Computed values

## ZrNbAs (I4/mmm)
DFT (r2SCAN) results
unit cell volume: 221.2 Å³
number of formula units Z: 4

## KGaPo2 (I4/mcm)
r2SCAN+rVV10 results
unit cell volume (Z = 4): 539.8 Å³

## LaLuN2 (P4/mmm)
PET-OMat-S (machine-learned potential) results
unit cell volume (4 atoms): 64.81 Å³
volume per atom: 16.20 Å³

## LiGaTi2O6 (Cm)
DFT (r2SCAN) results
unit cell volume: 215.2 Å³
number of atoms in the cell: 20

## MoRu2Al (P4/mmm)
DFT (PBEsol) results
unit cell volume: 54.96 Å³
number of atoms in the cell: 4

## zirconium oxysulfide (P213)
SevenNet-0+D3(BJ) (machine-learned potential) results
unit cell volume (12 atoms): 187.2 Å³
volume per atom: 15.60 Å³

## ScBN2 (Cm)
DFT-LDA results
unit cell volume (24 atoms): 296.7 Å³

## HfZr2TiN4 (Pmm2)
DFT-LDA results
unit cell volume: 87.31 Å³
number of atoms in the cell: 8
volume per atom: 10.91 Å³

## platinum monogermanide (F-43m)
PET-OMAD-S (machine-learned potential) results
unit cell volume (Z = 4): 170.1 Å³

## LiCuAg6O4 (C2)
DFT (PBE) results
remark: doubtful: the cell's symmetry or starting geometry may have kept it from a lower structure
unit cell volume (24 atoms): 355.5 Å³
volume per atom: 14.81 Å³

## ZrTaOs2 (Pm-3m)
DFT (r2SCAN) results
unit cell volume: 266.9 Å³
number of atoms in the cell: 16
volume per atom: 16.68 Å³

## CuGa3AsPTe2 (I212121)
DFT (PBEsol) results
unit cell volume (32 atoms): 767.5 Å³

## RbAgHgTe2 (I-4m2)
DFT (r2SCAN) results
unit cell volume: 327.3 Å³
number of formula units Z: 2

## HfVSe4 (Pc)
MACE-MPA-0 (machine-learned potential) results
unit cell volume (12 atoms): 256.7 Å³

## Al7AsSb6 (I-4m2)
hybrid DFT (HSE06) results
unit cell volume (28 atoms): 794.4 Å³

## V2MoC3 (P63/mmc)
DFT (r2SCAN) results
unit cell volume: 113.9 Å³
number of formula units Z: 2

## In2GaAlSb4 (Pm)
PET-OMat-S (machine-learned potential) results
unit cell volume (8 atoms): 265.7 Å³

## VFeRhPt (Pmmm)
PET-OMat-S (machine-learned potential) results
unit cell volume: 54.18 Å³
number of formula units Z: 1

## MgZrN2 (P-6m2)
r2SCAN+rVV10 results
unit cell volume (Z = 1): 52.40 Å³

## Li3PuBr8 (C2/m)
r2SCAN+rVV10 results
unit cell volume (24 atoms): 653.3 Å³
volume per atom: 27.22 Å³

## BaNi4Ga6 (P-6m2)
DFT (r2SCAN) results
unit cell volume (Z = 1): 172.3 Å³

## Zr2SnGeO8 (I-42m)
DFT (r2SCAN) results
unit cell volume: 262.0 Å³
number of formula units Z: 2

## Pb4Sn11VTe16 (Cm)
r2SCAN+rVV10 results
unit cell volume: 2044 Å³
number of atoms in the cell: 64
volume per atom: 31.93 Å³

## Cu2InSb (Pmc21)
MACE-MPA-0 (machine-learned potential) results
unit cell volume: 150.7 Å³
number of formula units Z: 2

## Na2HgPuO6 (Pnnm)
DFT (r2SCAN) results
unit cell volume (Z = 2): 294.0 Å³

## Nb6GePt (Pm-3)
SG4 results
unit cell volume: 134.1 Å³
number of atoms in the cell: 8
volume per atom: 16.77 Å³

## SrAl2O(BO3)2 (P6322)
DFT (r2SCAN) results
unit cell volume: 334.8 Å³
number of atoms in the cell: 24
volume per atom: 13.95 Å³

## Sc2AsN (P4/mmm)
r2SCAN-L results
unit cell volume: 64.75 Å³
number of atoms in the cell: 4

## TiTaNbAl (F-43m)
DFT (PBEsol) results
unit cell volume: 267.3 Å³
number of atoms in the cell: 16
volume per atom: 16.71 Å³

## ScNi3 (R-3m)
DFT (r2SCAN) results
unit cell volume (hexagonal axes): 464.0 Å³
number of formula units Z: 9
volume per atom: 12.89 Å³

## Zr6MnFe2Rh3 (Cmmm)
DFT (PBEsol) results
remark: doubtful: it relaxed to a cell whose proportions differ from the given one's by over 8%
unit cell volume: 391.5 Å³
number of formula units Z: 2

## Cs2AsPS6 (Imm2)
DFT (PBEsol) results
unit cell volume: 598.9 Å³
number of formula units Z: 2
volume per atom: 29.95 Å³